Calculated properties

At the r2SCAN + spin-orbit coupling level, n-type carriers in kieserite (MgSO4·H2O) shows a S at carrier concentration 1e+18 cm⁻³ and T = 900 K of -550 uV/K, a S at carrier concentration 1e+19 cm⁻³ and T = 900 K of -353 uV/K and a S at carrier concentration 1e+20 cm⁻³ and T = 900 K of -168 uV/K.